Computed values

## CoCsO2 [C2/c]
r2SCAN+U results
volume of the unit cell (16 atoms): 326.4 Å³

## Cr2BaAs2 [I4/mmm]
GGA-PBE results
remark: not the ground state
volume of the unit cell (Z = 2): 220.0 Å³

## FeSrCs2O6 [Fm-3m]
PET-OMat-S (machine-learned potential) results
remark: not the ground state
volume of the unit cell: 688.0 Å³
number of atoms in the cell: 40

## NbS2ICl [P-1]
rev-vdW-DF2 results
volume of the unit cell: 250.0 Å³
number of formula units Z: 2
volume per atom: 25.00 Å³

## CuRuMoW [Pmm2]
SevenNet-l3i5 (machine-learned potential) results
volume of the unit cell: 58.17 Å³
number of atoms in the cell: 4

## rhombohedral BiBa2SbO6
r²SCAN results
volume of the unit cell (hexagonal axes, Z = 3): 471.9 Å³

## Sn3Al2Ga8Mg3P16 [Pmn2_1]
r²SCAN results
volume of the unit cell (64 atoms): 1407 Å³

## Pb2Ir [Fm-3m]
mBEEF results
volume of the unit cell (12 atoms): 283.6 Å³

## Si2CN4 [Aea2]
GGA-PBEsol results
volume of the unit cell: 373.9 Å³
number of atoms in the cell: 28

## V6RhSi [Pm-3]
PET-OMat-S (machine-learned potential) results
volume of the unit cell: 106.2 Å³
number of formula units Z: 1

## Hf3Si3N8 [R-3m]
PET-MAD-S 1.6+D3(BJ) (machine-learned potential) results
volume of the unit cell (hexagonal axes, 42 atoms): 444.7 Å³
volume per atom: 10.59 Å³

## ZnIn3Te5 [P3m1]
rev-vdW-DF2 results
volume of the unit cell (Z = 1): 308.6 Å³

## CeVO4 [I41/amd]
rVV10 results
volume of the unit cell (24 atoms): 355.7 Å³

## Ta2ZrTi2Si5 [R3m]
GGA-PBE results
volume of the unit cell (hexagonal axes): 520.2 Å³
number of formula units Z: 3

## ScN [P-6m2]
GGA-PBEsol results
volume of the unit cell: 22.88 Å³
number of atoms in the cell: 2

## La6TeS12 [R-3]
HSE06 results
volume of the unit cell (hexagonal axes, 57 atoms): 1547 Å³